DFT results

We ran r2SCAN+D3(BJ)-ATM on Ti4Si2CN (P-3m1) and found that its cell volume (8 atoms) is 99.38 Å³.